Simulation summary

RbBe2AlF8 (R-3m) by DFT (r2SCAN) -> effective mass of conduction electrons within the a–b plane 0.65 m₀, electron effective mass along c 0.58 m₀